{"formula": "TlPd5P", "sg": "No. 123", "xc": "PBEsol with spin–orbit coupling", "room-temperature resistivity [μΩ cm]": 13}
{"formula": "Y4Ru3In", "sg": "P4/mmm", "xc": "PBEsol", "room-temperature resistivity [μΩ cm]": 15}